First-principles data

Al16Ti7NbO40 in Fmm2
functional: DFT-r2SCAN
energy of formation: -3.25 eV/atom

NpMo2O6 in P42/mnm
functional: r2SCAN+U
mean electron mass: 10.00 m_e

La2Te5O13 in P-1
functional: DFT-r2SCAN
r2SCAN gap without the coupling: 3.59 eV

P-4m2 AlGaAs2(112) [zincblende (110)] on P-4m2 InGaAs2(112) [zincblende (110)], fit 2
functional: r2SCAN+rVV10
work of separation: 1.65 J/m²
shortest distance across: 2.45 Å
interface dipole: 0.12 eV

BaSrAu2Si2 in P-6m2, 4 + 4 superlattice
functional: DFT-PBEsol
density of states within about 0.4 eV of the Fermi level: 0.600 states/eV per atom

Ir2HfAl in P4/mmm
functional: DFT-r2SCAN
shear modulus: 110 GPa
Young's modulus: 286 GPa
Poisson ratio: 0.30
density: 16 g/cm³
hydrostatic bulk modulus: 236 GPa
universal anisotropy index: 0.25

Mg3Au3Al2 in P63/mcm
functional: DFT-r2SCAN
resistivity times mean free path along worst axis: 16.3 ×10⁻¹⁶ Ω m²

Rh(111) in contact with polar orthorhombic hafnia-type HfO<sub>2</sub>(110)
functional: r2SCAN+rVV10
remark: this method failed a lab check: a work of adhesion's change between two substrates
work of separation: 1.86 J/m²
work of adhesion (at most twice the metal's surface energy): 1.86 J/m²
contact angle: 108 degrees

ScTiSbO<sub>6</sub> in P-31c, Zr<sub>Sc</sub> center
functional: r2SCAN with HSE06 band edges
unpaired electrons (charge +1): 0.00
unpaired electrons (charge 0): 1
unpaired electrons (charge -1): 0.00

cuprite copper(I) oxide, H<sub>i</sub>–Mg<sub>Cu</sub> pair
functional: DFT-r2SCAN
remark: the host may rearrange around Mg_Cu–H_i(+1); the host may rearrange around Mg_Cu–H_i(0)
transition level above valence band (+1/0): -0.26 eV

GaAl<sub>3</sub>BP<sub>5</sub> in R3m, (10-10) plane strained biaxially by +1%
functional: DFT-PBEsol
mean electron mass: 0.21 m_e

Sb<sub>2</sub>Se<sub>3</sub>(101) [Pnma]/Ba<sub>2</sub>ZrO<sub>4</sub>(001) [I4/mmm] junction
functional: r2SCAN+rVV10 with HSE06 band edges
valence offset (film less substrate): -0.104 eV
conduction offset (film less substrate): -3.37 eV